Computed values

Q: What does r2SCAN meta-GGA give for Sc6C2ON2 [C2/m]?
A: The mean atomic volume is 13.1 Å^3/atom.

Q: What does r2SCAN meta-GGA give for monoclinic Hf6C5N [C2/m]?
A: The mean atomic volume is 12.3 Å^3/atom.

Task: estimate the DFT (PBEsol) result for orthorhombic PtNiSi2 [Pmn21].
Answer: mean atomic volume 13.4 Å^3/atom

Q: What does r2SCAN+U give for tetragonal Sr2GaNbO6 [I4/m]?
A: The mean atomic volume is 12.3 Å^3/atom.

Q: What does r2SCAN+rVV10 give for La3N2Cl3 [Cmcm]?
A: The mean atomic volume is 22.3 Å^3/atom.

Q: What does r2SCAN meta-GGA give for cubic CaLaO2 [Fd-3m]?
A: The mean atomic volume is 15.4 Å^3/atom.

Task: estimate the PET-OMAD-S (machine-learned potential) result for chalcopyrite CdSiAs2.
Answer: mean atomic volume 23.7 Å^3/atom

Task: estimate the r2SCAN meta-GGA result for orthorhombic Sr3Ga2SnSi [Imm2].
Answer: mean atomic volume 29.0 Å^3/atom